NaCaMgAlS4 (Pc) by r²SCAN, for one domain at 0 K (remark: relaxed again to a b axis 15% shorter than its try's) => magnitude of d33 along [001] 33.4 pC/N